DFT results

PET-OMat-S+D3(BJ) (machine-learned potential) gives Ba3SrAsSe2I (Pm) a unit cell volume (8 atoms) of 293.0 Å³.
r2SCAN+rVV10 predicts that C32H34N4O10 (P-1, triclinic) has a unit-cell volume (80 atoms) of 718.4 Å³.
PET-MAD-S 1.6 (machine-learned potential) gives TaTi3SiC2 (Cmcm) a cell volume (Z = 4) of 358.6 Å³.
SevenNet-0 (machine-learned potential) predicts that InIr2W (P4/mmm, tetragonal) has a cell volume of 67.53 Å³ and a number of atoms in the cell of 4.
PET-OMAD-S (machine-learned potential) predicts that CuAuBr6 (R-3, rhombohedral) has a cell volume (hexagonal axes) of 625.9 Å³ and a number of formula units Z of 3.
r²SCAN gives Cu2GeSTe2 (Imm2, orthorhombic) a volume of the conventional unit cell of 285.2 Å³ and a number of formula units Z of 2.
PBEsol gives Al2In2BAs5 (Cm, monoclinic) a unit cell volume (20 atoms) of 452.7 Å³.
r²SCAN predicts that LiLa(CN2)2 (P21/m) has a volume of the conventional unit cell of 204.5 Å³, a number of formula units Z of 2 and a volume per atom of 12.78 Å³.
AM05 predicts that InTl2KF4 (Pm, monoclinic) has a unit-cell volume of 175.0 Å³ and a number of atoms in the cell of 8.
r²SCAN gives AuAg2Y3 (P-3m1, trigonal) a unit cell volume of 140.9 Å³, a number of atoms in the cell of 6 and a volume per atom of 23.49 Å³.
PET-OMAD-S (machine-learned potential) predicts that LaNi2P2 (I4/mmm) has a unit-cell volume (Z = 2) of 149.2 Å³.
r2SCAN+rVV10 gives Ra(H2S)(SH)2 (Pmc21) a unit cell volume (16 atoms) of 317.6 Å³.
r²SCAN gives AlCu4V (F-43m, cubic) a conventional cell volume of 308.9 Å³ and a number of formula units Z of 4.
PET-MAD-S 1.6 (machine-learned potential) predicts that scheelite-type bismuth arsenate has a cell volume of 303.0 Å³ and a number of atoms in the cell of 24.
PBE predicts that CuCr2Se4 (Fd-3m) has a unit cell volume (Z = 8) of 1127 Å³ and a volume per atom of 20.13 Å³.
PBE predicts that Y2TaSbO8 (P2) has a unit cell volume (12 atoms) of 152.9 Å³ and a volume per atom of 12.74 Å³.
r²SCAN gives Ti6C2N3 (C2/m) a conventional cell volume of 234.3 Å³, a number of formula units Z of 2 and a volume per atom of 10.65 Å³.
r²SCAN gives TlK5P2S (Imm2, orthorhombic) a cell volume of 677.3 Å³ and a number of formula units Z of 2.
LDA predicts that TiLa2MgO6 (P21/c, monoclinic) has a unit-cell volume (20 atoms) of 236.7 Å³.
SevenNet-0 (machine-learned potential) gives Zn5MgO6 (C222, orthorhombic) a cell volume of 297.7 Å³ and a number of atoms in the cell of 24.
r²SCAN gives CrScAs2 (R-3m, rhombohedral) a unit cell volume (hexagonal axes) of 222.1 Å³, a number of atoms in the cell of 12 and a volume per atom of 18.51 Å³.
SevenNet-l3i5 (machine-learned potential) predicts that WNb (Pm-3m) has a cell volume V of 34.15 Å³, a number of formula units Z of 1 and a volume per atom of 17.07 Å³.
LDA gives delta-Ni3Nb a volume of the conventional unit cell (8 atoms) of 92.56 Å³.
r²SCAN gives MnRh (Pm-3m) a volume of the conventional unit cell of 27.94 Å³ and a number of atoms in the cell of 2.